Computed values

## HfIrGe (space group P63mc), neutral Hf-on-Ge antisite, 36-atom cell
r²SCAN+SOC results
electronic density of states near the Fermi level (within about 0.4 eV): 0.474 states/eV per atom

## Ti5PbSi2 (space group I4/mcm)
r2SCAN results
electronic density of states near the Fermi level (within about 0.4 eV): 1.096 states/eV per atom

## ZrTaMo2S8 (space group Pmm2), W on the Mo site (W(Mo)) (site 1 of 2), on 1 of 4 sublattice sites
r²SCAN+SOC results
electronic density of states near the Fermi level (within about 0.4 eV): 0.447 states/eV per atom

## Zr3AlC2 MAX phase, Sr on the Zr site (Sr(Zr)) (6-fold site), on 1 of 18 sublattice sites
r2SCAN results
electronic density of states near the Fermi level (within about 0.4 eV): 0.297 states/eV per atom

## RuIr3 (space group I4/mmm), Pd substituting for Ru, 1 in 8
HISS results
electronic density of states near the Fermi level (within about 0.4 eV): 0.602 states/eV per atom

## Pt7Pd (space group Fm-3m), Al on the Pt site (Al(Pt)) (next to 12 Pt), on 1 of 28 sublattice sites
LDA results
electronic density of states near the Fermi level (within about 0.4 eV): 1.403 states/eV per atom

## NbPd3Ge2 (space group P63/mmc)
PBEsol results
electronic density of states near the Fermi level (within about 0.4 eV): 0.700 states/eV per atom

## Fe2CoNi4 (space group I4/mmm)
AM05 results
electronic density of states near the Fermi level (within about 0.4 eV): 1.385 states/eV per atom
near-EF spin polarization: -35.01 %
highest spin moment of any atom: 2.380 μ_B

## Ca2PtRhSi2 (space group P21/m), (2,2) superlattice
optB88-vdW results
electronic density of states near the Fermi level (within about 0.4 eV): 0.564 states/eV per atom

## Ti2MoAl5 (space group P4/mmm), Nb substituting for Ti (site 2 of 2), 1 in 8
PBEsol results
electronic density of states near the Fermi level (within about 0.4 eV): 0.705 states/eV per atom

## BaSi6 (space group Cmcm), In on the Si site (In(Si)) (site 2 of 3), on 1 of 36 sublattice sites
v2-sregTM results
electronic density of states near the Fermi level (within about 0.4 eV): 0.319 states/eV per atom

## Zr6RhAs2 (space group P31m), neutral Zr vacancy (13-fold site), 27-atom cell
r²SCAN+D3(BJ)-ATM results
electronic density of states near the Fermi level (within about 0.4 eV): 0.809 states/eV per atom

## TaPtSi (space group Pnma)
HISS+SOC results
electronic density of states near the Fermi level (within about 0.4 eV): 0.381 states/eV per atom

## SnGe11 (space group R3), In on the Sn site (In(Sn)), on 1 of 4 sublattice sites
r²SCAN+SOC results
electronic density of states near the Fermi level (within about 0.4 eV): 0.089 states/eV per atom

## UBiTe (space group P4/nmm)
WC results
electronic density of states near the Fermi level (within about 0.4 eV): 2.163 states/eV per atom
near-EF spin polarization: 86.87 %
highest spin moment of any atom: 2.422 μ_B

## ScMnGe (space group P4/nmm), Cr on the Mn site (Cr(Mn)), on 1 of 8 sublattice sites
r2SCAN results
electronic density of states near the Fermi level (within about 0.4 eV): 0.576 states/eV per atom
near-EF spin polarization: -9.80 %
net spin magnetisation per cell: 30.47 μ_B
highest spin moment of any atom: 3.902 μ_B

## CaSc2Pt3 (space group P4/mmm), Ni substituting for Pt (14-fold site), 1 in 12
HSE06 results
electronic density of states near the Fermi level (within about 0.4 eV): 0.437 states/eV per atom

## paramontroseite vanadium dioxide, +2% axial strain along [001] at fixed cross-section
r2SCAN results
electronic density of states near the Fermi level (within about 0.4 eV): 0.426 states/eV per atom
near-EF spin polarization: 99.95 %
highest spin moment of any atom: 0.855 μ_B
E_strained − E_unstrained: 1.585 meV/atom
axial stress under uniaxial loading (tensile positive): 2.323 GPa

## Ag2Al (space group P-62m), neutral vacancy on the Al sublattice (V(Al)) (site 2 of 2), cell size N_atoms = 27
HISS results
remark: doubtful
electronic density of states near the Fermi level (within about 0.4 eV): 0.174 states/eV per atom

## Hf6AuSn (space group Pm-3)
r2SCAN results
electronic density of states near the Fermi level (within about 0.4 eV): 0.756 states/eV per atom
ω_max(Γ) of the simulation cell: 218.7 cm⁻¹

## Sr3Pt4Ga7 (space group P-1)
HSE06 results
electronic density of states near the Fermi level (within about 0.4 eV): 0.344 states/eV per atom

## Ti5Se4 (space group I4/m)
r²SCAN+rVV10 results
electronic density of states near the Fermi level (within about 0.4 eV): 0.726 states/eV per atom

## Ru2Rh3Co5 (space group P3m1)
LDA results
electronic density of states near the Fermi level (within about 0.4 eV): 1.306 states/eV per atom
near-EF spin polarization: -0.23 %
highest spin moment of any atom: 1.544 μ_B

## Sr2PdGe2 (space group C2/m), neutral vacancy on the Ge sublattice (V(Ge)) (3-fold site), cell size N_atoms = 30
PBEsol results
electronic density of states near the Fermi level (within about 0.4 eV): 0.551 states/eV per atom